DFT results

According to PBEsol, neutral V_Pd (site 5 of 5) in Ti-Pd-Sn compound TiPd12Sn3 (space group P4/mmm) (relative to the pure elements, supercell of 32 atoms) has a formation energy of 1.28 eV.

At the r²SCAN + spin-orbit coupling level, electrons in In3AsP2 (space group Cc) shows a Seebeck coefficient at 300 K (doping 1e+18 per cm³) of -148 μV/K and a Seebeck coefficient at 300 K (doping 1e+19 per cm³) of -46 μV/K.